First-principles data

| Crystal | Space group | System | Method | Result |
|---|---|---|---|---|
| Sc2Rh3Pt3 | Pmmm, #47 | - | DFT (r2SCAN) | shear modulus of elasticity 109 GPa; Young's modulus E 280 GPa; ν 0.28; mass density 13.4 g/cm³; bulk modulus under hydrostatic loading 214 GPa; elastic anisotropy index Aᵁ 0.39 |
| ZrTiS4 | P2/m, #10 | - | r2SCAN+rVV10 | C11 150 GPa; C12 29.8 GPa; C13 9.2 GPa; C22 149 GPa; C23 9.0 GPa; C33 39.3 GPa |
| MoMnIrSi | F-43m, #216 | - | DFT (r2SCAN) | optical absorption per unit volume of a small spherical particle in water between 400 and 700 nm 7.6 μm²/μm³; optical absorption per unit volume of a small spherical particle in water between 700 and 1350 nm 2.1 μm²/μm³ |
| La3LuZr4O14 | R-3m, #166 | - | r2SCAN with spin–orbit coupling | SOC-induced valence-band spin splitting 0.00 meV; valence-band spin-splitting constant 0.00 eV Å; SOC-induced conduction-band spin splitting 0.00 meV; conduction-band spin-splitting constant α 0.00 eV Å |
| Ti7RhAl4C4 | C2/m, #12 | dopants on nearby sites | DFT (r2SCAN) | closest separation of the Rh atom pair 3.217 Å |
| Mg2Mn3O8 | P63mc | - | r2SCAN+U | hull distance 21 meV atom⁻¹; mass density 4.28 g/cm³ |
| Zr3Rh5Si2 | P4/mbm, #127 | - | DFT (r2SCAN) | average Bader volume per Zr atom 13.3 Å³; average Bader volume per Rh atom 19.2 Å³; average Bader volume per Si atom 11.5 Å³ |
| BaSn2O2(OH)2 | P2_1/m, #11 | - | r2SCAN+rVV10 | effective hole mass for density of states calculations 2.8 mₑ; NV (300 K) 1.2e+20 cm^-3; ΔE(VB1–VB2) 0.55 eV |
| CsRbY2S4 | P-6m2, #187 | - | r2SCAN+rVV10 | average Bader charge of Cs 0.78 e; average Bader charge of Rb 0.80 e; average Bader charge of Y 2.04 e; average Bader charge of S -1.42 e |
| K2TiP2 | Ibam, #72 | - | r2SCAN+rVV10 | shear modulus of elasticity 10.8 GPa; Young's modulus E 28.9 GPa; ν 0.33; mass density 2.17 g/cm³; bulk modulus under hydrostatic loading 28.3 GPa; elastic anisotropy index Aᵁ 2.8 |
| AuAl2TiS5 | Pmmm, #47 | - | r2SCAN+rVV10 | calculated VBM–CBM gap 0.00 eV |
| Mg2ZrTaN4 | P2/m, #10 | - | DFT (r2SCAN) | shear modulus of elasticity 150 GPa; Young's modulus E 364 GPa; ν 0.21; mass density 7.19 g/cm³; bulk modulus under hydrostatic loading 210 GPa; elastic anisotropy index Aᵁ 0.31 |